Calculated properties

formula & space group & method & remark & K/G & P-wave velocity V$_P$ [km/s] & shear sound velocity [km/s] & Debye-averaged speed of sound [km/s] & characteristic Debye temperature Θ [K] & κ$_{min}$ [W/m-K] \\
\hline
Ni$_{12}$Ca$_2$Si$_7$ & #174 & DFT-r2SCAN & metallic, and in good metals electrons carry most of the heat & 3.43 & 6.06 & 2.77 & 3.13 & 400 & 1.2 \\
ZrTi4Se8 & R-3m & DFT-r2SCAN & metallic, and in good metals electrons carry most of the heat & 1.31 & 4.58 & 2.82 & 3.11 & 331 & 0.73 \\